{"compound": "Mg11Ni4Sn9", "space_group": "Cmmm, #65", "method": "DFT (r2SCAN)", "avg. Bader charge (Mg) [e]": 1.52, "avg. Bader charge (Ni) [e]": -1.50, "avg. Bader charge (Sn) [e]": -1.20}
{"compound": "SrScGa", "space_group": "P4/nmm, #129", "method": "DFT (r2SCAN)", "avg. Bader charge (Sr) [e]": 0.86, "avg. Bader charge (Sc) [e]": 1.24, "avg. Bader charge (Ga) [e]": -2.09}
{"compound": "Ti2NbFe9", "space_group": "R-3m", "method": "DFT (r2SCAN)", "avg. Bader charge (Ti) [e]": 1.31, "avg. Bader charge (Nb) [e]": 1.11, "avg. Bader charge (Fe) [e]": -0.41}
{"compound": "Ba6ZnGa3", "space_group": "P2_1/m, #11", "method": "DFT (r2SCAN)", "avg. Bader charge (Ba) [e]": 0.93, "avg. Bader charge (Zn) [e]": -1.41, "avg. Bader charge (Ga) [e]": -1.39}
{"compound": "AgBi2TeO8", "space_group": "C2/m, #12", "method": "DFT (r2SCAN)", "avg. Bader charge (Ag) [e]": 1.17, "avg. Bader charge (Bi) [e]": 2.24, "avg. Bader charge (Te) [e]": 3.38, "avg. Bader charge (O) [e]": -1.13}
{"compound": "SrCaInAl", "space_group": "F-43m", "method": "DFT (r2SCAN)", "avg. Bader charge (Sr) [e]": 1.24, "avg. Bader charge (Ca) [e]": 1.31, "avg. Bader charge (In) [e]": -1.31, "avg. Bader charge (Al) [e]": -1.24}
{"compound": "Rb3Ce3GeS8", "space_group": "R-3m, #166", "method": "r2SCAN+rVV10", "avg. Bader charge (Rb) [e]": 0.82, "avg. Bader charge (Ce) [e]": 1.95, "avg. Bader charge (Ge) [e]": 0.93, "avg. Bader charge (S) [e]": -1.15}
{"compound": "antiperovskite Ca3PbO", "space_group": "Pm-3m", "method": "DFT (r2SCAN)", "avg. Bader charge (Ca) [e]": 1.36, "avg. Bader charge (Pb) [e]": -2.52, "avg. Bader charge (O) [e]": -1.57}
{"compound": "La4SiPS2", "space_group": "P2/m, #10", "method": "r2SCAN+rVV10", "avg. Bader charge (La) [e]": 1.63, "avg. Bader charge (Si) [e]": -1.84, "avg. Bader charge (P) [e]": -1.79, "avg. Bader charge (S) [e]": -1.45}
{"compound": "MgNiFeO(PO4)2", "space_group": "Pnma, #62", "method": "r2SCAN+U", "avg. Bader charge (Mg) [e]": 1.80, "avg. Bader charge (Ni) [e]": 1.51, "avg. Bader charge (Fe) [e]": 2.02, "avg. Bader charge (P) [e]": 3.88, "avg. Bader charge (O) [e]": -1.46}
{"compound": "Pd4PtIn5", "space_group": "P4/mmm, #123", "method": "DFT (r2SCAN)", "avg. Bader charge (Pd) [e]": -0.61, "avg. Bader charge (Pt) [e]": -0.96, "avg. Bader charge (In) [e]": 0.68}
{"compound": "(H3O)2GeF6·2H2O", "space_group": "P2_1/c, #14", "method": "r2SCAN+rVV10", "avg. Bader charge (Ge) [e]": 2.80, "avg. Bader charge (O) [e]": -1.23, "avg. Bader charge (H) [e]": 0.67, "avg. Bader charge (F) [e]": -0.75}